With r2SCAN+U, we obtain for Co2BaO4 in No. 46 a unit-cell volume of 426.4 Å³ and a number of atoms in the cell of 28.
With r2SCAN+rVV10, we obtain for In2TeS5 in No. 1 a unit-cell volume (8 atoms) of 203.9 Å³ and a volume per atom of 25.49 Å³.
With r²SCAN, we obtain for FeNi4S4 in No. 121 a unit-cell volume (18 atoms) of 268.9 Å³ and a volume per atom of 14.94 Å³.
With SevenNet-l3i5 (machine-learned potential), we obtain for CuCo4Zr in No. 216 a unit cell volume (24 atoms) of 308.1 Å³.
With AM05, we obtain for rock-salt NdN a volume of the unit cell (Z = 4) of 133.4 Å³.
Calculations on CeCl2F in No. 15 with r²SCAN yield a volume of the unit cell of 374.7 Å³, a number of formula units Z of 4 and a volume per atom of 23.42 Å³.
Calculations on 3R-GaSe with HSE06+D3 yield a conventional cell volume (hexagonal axes, Z = 6) of 299.9 Å³ and a volume per atom of 24.99 Å³.
Calculations on Ca2K3SbO6 in No. 12 with r2SCAN+rVV10 yield a cell volume V of 357.8 Å³ and a number of atoms in the cell of 24.
Calculations on CaCN2 in No. 58 with r²SCAN yield a volume of the conventional unit cell (8 atoms) of 110.2 Å³ and a volume per atom of 13.78 Å³.
With r²SCAN, we obtain for WOCl4 in No. 79 a unit cell volume of 302.9 Å³ and a number of atoms in the cell of 12.
With r²SCAN, we obtain for TaCa2N3 in No. 15 a unit cell volume of 757.0 Å³, a number of formula units Z of 8 and a volume per atom of 15.77 Å³.
With rev-vdW-DF2, we obtain for MoWS4 in No. 187 a unit cell volume of 107.5 Å³ and a number of formula units Z of 1.